DFT results

NiCo₁₆FeS₁₆ (nickel cobalt iron sulfide) (space group P4/mmm) / r2SCAN meta-GGA / number of electrons in occupied 3p states per S atom 4.4 / band center ε_3p − E_F of occupied S states -5.61 eV
Sr2GaBiSb (space group Pmmn) / r2SCAN+rVV10 / number of electrons in occupied 4s states per Ga atom 1.4 / band center ε_4s − E_F of occupied Ga states -6.57 eV / number of electrons in occupied 4p states per Ga atom 2.2 / number of electrons in occupied 6s states per Bi atom 1.7 / band center ε_6s − E_F of occupied Bi states -11.03 eV / number of electrons in occupied 6p states per Bi atom 4.0
Au5In4 (space group C2/m) / r2SCAN meta-GGA / number of electrons in occupied 5d states per Au atom 9.7 / band center ε_5d − E_F of occupied Au states -4.58 eV / number of electrons in occupied 5s states per In atom 1.2 / band center ε_5s − E_F of occupied In states -5.58 eV / number of electrons in occupied 5p states per In atom 2.1 / band center ε_5p − E_F of occupied In states -4.15 eV
Y₉Mg₅Pt₄ intermetallic (space group P4/mmm) / r2SCAN meta-GGA / number of electrons in occupied 4d states per Y atom 2.2 / band center ε_4d − E_F of occupied Y states -1.88 eV / number of electrons in occupied 5d states per Pt atom 9.0 / band center ε_5d − E_F of occupied Pt states -3.63 eV
CH3CoNa3O7P2 (space group P21/m) / r2SCAN+rVV10 / number of electrons in occupied 3p states per P atom 1.2 / P 3p-band center vs. VBM (occupied states) -6.97 eV / number of electrons in occupied 2p states per O atom 5.1 / O 2p-band center vs. VBM (occupied states) -4.68 eV
NaUVO₅ (sodium uranium vanadium oxide) (space group C2/c) / r2SCAN+U / number of electrons in occupied 6d states per U atom 1.6 / U 6d-band center vs. VBM (occupied states) -5.35 eV / number of electrons in occupied 5f states per U atom 2.5 / U 5f-band center vs. VBM (occupied states) -2.71 eV / number of electrons in occupied 3d states per V atom 3.0 / V 3d-band center vs. VBM (occupied states) -4.38 eV
CsNbS4 (space group C2/c) / r2SCAN+rVV10 / number of electrons in occupied 5p states per Cs atom 6.0 / Cs 5p-band center vs. VBM (occupied states) -7.76 eV / number of electrons in occupied 4d states per Nb atom 3.8 / number of electrons in occupied 3p states per S atom 4.5 / S 3p-band center vs. VBM (occupied states) -2.46 eV
Sc₆Ni₅Rh intermetallic (space group Cmmm) / r2SCAN meta-GGA / number of electrons in occupied 3d states per Sc atom 1.9 / band center ε_3d − E_F of occupied Sc states -2.28 eV / number of electrons in occupied 3d states per Ni atom 8.9 / band center ε_3d − E_F of occupied Ni states -2.08 eV / number of electrons in occupied 4d states per Rh atom 8.5 / band center ε_4d − E_F of occupied Rh states -2.97 eV
C₁₀H₁₆BrN₂O₂S₄Sb (space group P-1) / r2SCAN+rVV10 / number of electrons in occupied 2p states per N atom 3.2 / N 2p-band center vs. VBM (occupied states) -5.66 eV / number of electrons in occupied 1s states per H atom 0.7 / H 1s-band center vs. VBM (occupied states) -5.54 eV / number of electrons in occupied 5s states per Sb atom 1.9 / Sb 5s-band center vs. VBM (occupied states) -7.45 eV
La₆Ga₁₁TaO₂₈ (lanthanum gallium tantalum oxide) (space group C2) / r2SCAN meta-GGA / number of electrons in occupied 4p states per Ga atom 0.8 / Ga 4p-band center vs. VBM (occupied states) -2.96 eV / number of electrons in occupied 5d states per Ta atom 2.3 / Ta 5d-band center vs. VBM (occupied states) -3.73 eV / number of electrons in occupied 2p states per O atom 4.9 / O 2p-band center vs. VBM (occupied states) -1.84 eV
LiAlP2Se6 (space group C2) / r2SCAN+rVV10 / number of electrons in occupied 3p states per Al atom 1.8 / number of electrons in occupied 3p states per P atom 3.0 / number of electrons in occupied 4p states per Se atom 4.4 / Se 4p-band center vs. VBM (occupied states) -2.25 eV
Ag6 As1 F12 (space group R-3) / r2SCAN meta-GGA / number of electrons in occupied 2p states per F atom 5.5 / band center ε_2p − E_F of occupied F states -4.84 eV
Sc3Ti (space group Pmm2) / r2SCAN meta-GGA / number of electrons in occupied 3d states per Sc atom 1.9 / band center ε_3d − E_F of occupied Sc states -0.91 eV / number of electrons in occupied 3d states per Ti atom 2.9 / band center ε_3d − E_F of occupied Ti states -0.84 eV
B1 rubidium chloride / r2SCAN+rVV10 / number of electrons in occupied 4p states per Rb atom 6.0 / Rb 4p-band center vs. VBM (occupied states) -8.14 eV / number of electrons in occupied 3p states per Cl atom 5.8 / Cl 3p-band center vs. VBM (occupied states) -0.32 eV
Pd2AuGa (space group P4/mmm) / r2SCAN meta-GGA / number of electrons in occupied 4d states per Pd atom 9.3 / band center ε_4d − E_F of occupied Pd states -3.24 eV / number of electrons in occupied 5d states per Au atom 9.8 / band center ε_5d − E_F of occupied Au states -4.07 eV / number of electrons in occupied 4s states per Ga atom 1.0 / band center ε_4s − E_F of occupied Ga states -7.75 eV
Ba5Bi2P (space group Pnma) / r2SCAN+rVV10 / number of electrons in occupied 3p states per P atom 4.9 / P 3p-band center vs. VBM (occupied states) -2.23 eV
double perovskite Sr₂InTaO₆ / r2SCAN meta-GGA / number of electrons in occupied 5s states per In atom 0.5 / In 5s-band center vs. VBM (occupied states) -5.13 eV / number of electrons in occupied 5p states per In atom 0.7 / In 5p-band center vs. VBM (occupied states) -3.13 eV / number of electrons in occupied 5d states per Ta atom 2.4 / Ta 5d-band center vs. VBM (occupied states) -3.16 eV
LaMn₃Rh₄O₁₂ (lanthanum manganese rhodium oxide) (space group Im-3) / r2SCAN+U / number of electrons in occupied 4d states per Rh atom 7.2 / Rh 4d-band center vs. VBM (occupied states) -2.82 eV / number of electrons in occupied 2p states per O atom 4.9 / O 2p-band center vs. VBM (occupied states) -4.51 eV
Ca₂Cu₁₅Ag₂ intermetallic (space group R-3m) / r2SCAN meta-GGA / number of electrons in occupied 3d states per Cu atom 9.8 / band center ε_3d − E_F of occupied Cu states -3.00 eV / number of electrons in occupied 4d states per Ag atom 9.9 / band center ε_4d − E_F of occupied Ag states -5.41 eV
Ca₅Cu₂Sn₅ intermetallic (space group Immm) / r2SCAN meta-GGA / number of electrons in occupied 3d states per Cu atom 9.8 / band center ε_3d − E_F of occupied Cu states -2.89 eV / number of electrons in occupied 5s states per Sn atom 1.6 / band center ε_5s − E_F of occupied Sn states -7.15 eV / number of electrons in occupied 5p states per Sn atom 3.6 / band center ε_5p − E_F of occupied Sn states -1.94 eV
AuZn₇ intermetallic (space group Fm-3m) / r2SCAN meta-GGA / number of electrons in occupied 5d states per Au atom 9.8 / band center ε_5d − E_F of occupied Au states -5.64 eV / number of electrons in occupied 3d states per Zn atom 10 / band center ε_3d − E_F of occupied Zn states -8.04 eV
SrLa₂Co₃O₉ (strontium lanthanum cobalt oxide) (space group P-1) / r2SCAN+U / number of electrons in occupied 5d states per La atom 1.1 / La 5d-band center vs. VBM (occupied states) -3.08 eV / number of electrons in occupied 4f states per La atom 0.2 / La 4f-band center vs. VBM (occupied states) -2.15 eV / number of electrons in occupied 3d states per Co atom 6.9 / Co 3d-band center vs. VBM (occupied states) -4.26 eV
BaSnTeO6 (space group P312) / r2SCAN meta-GGA / number of electrons in occupied 5p states per Ba atom 5.9 / Ba 5p-band center vs. VBM (occupied states) -9.73 eV / number of electrons in occupied 5s states per Sn atom 0.7 / Sn 5s-band center vs. VBM (occupied states) -5.83 eV / number of electrons in occupied 5p states per Sn atom 0.9 / Sn 5p-band center vs. VBM (occupied states) -3.32 eV
CdAuO₂ (cadmium gold oxide) (space group P-1) / r2SCAN meta-GGA / number of electrons in occupied 4d states per Cd atom 9.9 / Cd 4d-band center vs. VBM (occupied states) -7.13 eV / number of electrons in occupied 5d states per Au atom 9.1 / Au 5d-band center vs. VBM (occupied states) -3.29 eV / number of electrons in occupied 2p states per O atom 5.1 / O 2p-band center vs. VBM (occupied states) -3.20 eV
C10H14N2O6 (space group C2) / r2SCAN+rVV10 / number of electrons in occupied 2p states per N atom 3.2 / N 2p-band center vs. VBM (occupied states) -5.60 eV
C₁₀H₁₃NO₅ (space group P-1) / r2SCAN+rVV10 / number of electrons in occupied 2p states per N atom 3.5 / N 2p-band center vs. VBM (occupied states) -6.24 eV
Ba₂PtAu₆Bi intermetallic (space group C2/m) / r2SCAN meta-GGA / number of electrons in occupied 5p states per Ba atom 6.0 / band center ε_5p − E_F of occupied Ba states -13.95 eV / number of electrons in occupied 5d states per Pt atom 9.3 / band center ε_5d − E_F of occupied Pt states -2.61 eV / number of electrons in occupied 5d states per Au atom 9.8 / band center ε_5d − E_F of occupied Au states -4.44 eV
CsRbGeSe2S (space group C2/m) / r2SCAN+rVV10 / number of electrons in occupied 4p states per Ge atom 2.3 / number of electrons in occupied 4p states per Se atom 4.7 / Se 4p-band center vs. VBM (occupied states) -1.45 eV / number of electrons in occupied 3p states per S atom 4.9 / S 3p-band center vs. VBM (occupied states) -1.37 eV
yttrium dititanate (space group Cmc2₁) / r2SCAN meta-GGA / number of electrons in occupied 4d states per Y atom 1.1 / Y 4d-band center vs. VBM (occupied states) -2.63 eV / number of electrons in occupied 3d states per Ti atom 2.0 / Ti 3d-band center vs. VBM (occupied states) -2.84 eV / number of electrons in occupied 2p states per O atom 4.9 / O 2p-band center vs. VBM (occupied states) -2.01 eV
MnPd₂Cu₅ intermetallic (space group Pbam) / r2SCAN meta-GGA / number of electrons in occupied 3d states per Mn atom 5.5 / band center ε_3d − E_F of occupied Mn states -3.23 eV / number of electrons in occupied 4d states per Pd atom 9.5 / band center ε_4d − E_F of occupied Pd states -3.24 eV / number of electrons in occupied 3d states per Cu atom 9.8 / band center ε_3d − E_F of occupied Cu states -2.69 eV
Sr₂NiRuIn₄ intermetallic (space group Amm2) / r2SCAN meta-GGA / number of electrons in occupied 5p states per In atom 2.3 / band center ε_5p − E_F of occupied In states -2.47 eV
As1 La1 S3 (space group Pna2₁) / r2SCAN meta-GGA / number of electrons in occupied 3p states per S atom 4.6 / S 3p-band center vs. VBM (occupied states) -2.83 eV